Computed values

F5 Mg1 Mo1 (No. 14) by r2SCAN+U -> other spins edge below the valence band top 2.90 eV, other spins edge above the conduction band bottom 0.47 eV
Rb2Ni(H2P2O7)2·2H2O (No. 2) by r2SCAN+U -> other spins edge below the valence band top 0.00 eV, other spins edge above the conduction band bottom 0.62 eV
Co1 K2 O6 Pt2 (No. 12) by r2SCAN+U -> other spins edge below the valence band top 0.07 eV, other spins edge above the conduction band bottom 0.00 eV
Br6 Ga1 Na2 Pu1 (No. 146) by r2SCAN+U -> other spins edge below the valence band top 0.23 eV, other spins edge above the conduction band bottom 1.69 eV
Li1 Np4 O12 (No. 2) by r2SCAN+U -> other spins edge below the valence band top 0.65 eV, other spins edge above the conduction band bottom 0.06 eV
SrCu(OH)4·H2O (No. 13) by r2SCAN+U -> other spins edge below the valence band top 0.87 eV, other spins edge above the conduction band bottom 0.95 eV
I8 K3 Pu1 Rb3 (No. 166) by r2SCAN+U -> other spins edge below the valence band top 3.55 eV, other spins edge above the conduction band bottom 0.09 eV
Eu2 In1 O7 Sb1 (No. 74) by r2SCAN -> other spins edge below the valence band top 0.20 eV, other spins edge above the conduction band bottom 2.69 eV
C32H28Cu2N4O12 (P-1) by r2SCAN+rVV10 -> other spins edge below the valence band top 0.09 eV, other spins edge above the conduction band bottom 1.14 eV
Br6 Cd1 K1 Np1 (No. 163) by r2SCAN+U -> other spins edge below the valence band top 1.46 eV, other spins edge above the conduction band bottom 0.11 eV
K2TlPuBr6 (P21/c) by r2SCAN+U -> other spins edge below the valence band top 0.63 eV, other spins edge above the conduction band bottom 1.67 eV
Ac3 K4 Pu1 S8 (No. 166) by r2SCAN+rVV10 -> other spins edge below the valence band top 1.49 eV, other spins edge above the conduction band bottom 0.71 eV
CrCmTeO6 (P-31c) by r2SCAN+U -> other spins edge below the valence band top 0.30 eV, other spins edge above the conduction band bottom 0.47 eV
Cr1 K4 S4 (No. 137) by r2SCAN+rVV10 -> other spins edge below the valence band top 0.88 eV, other spins edge above the conduction band bottom 0.84 eV
Ca1 Mn4 O8 (No. 12) by r2SCAN+U -> other spins edge below the valence band top 1.53 eV, other spins edge above the conduction band bottom 0.62 eV
Cl6 Gd1 Li1 Rb2 (No. 225) by r2SCAN+rVV10 -> other spins edge below the valence band top 0.00 eV, other spins edge above the conduction band bottom 0.95 eV